* Zn4B6O12Se (space group I-43m): Boltzmann equation in r2SCAN mean relative spectral width of the phonon modes at room temperature from Boltzmann transport theory at the r²SCAN level 0.91 %
* AlCrP2O2N4 (space group P-1), temperature: 300, grain: 20: Boltzmann equation in r2SCAN mean relative spectral width of the phonon modes at room temperature from Boltzmann transport theory at the r²SCAN level 0.45 %, ratio of coherence conductivity κc to total lattice thermal conductivity κL at room temperature (BTE with the r2SCAN functional) 0.79 %